{"formula": "SrFe2P2", "sg": "#139", "xc": "DFT-LDA", "unit cell volume (10 atoms) [Å³]": 154.3}
{"formula": "La2Rh4Ga3", "sg": "#64", "xc": "r²SCAN", "unit-cell volume (36 atoms) [Å³]": 653.8}